Calculations on P₂O₅ (phosphorus pentoxide) (Fdd2) with DFT-r2SCAN yield a unit cell volume of 709.0 Å³ and a number of atoms in the cell of 56.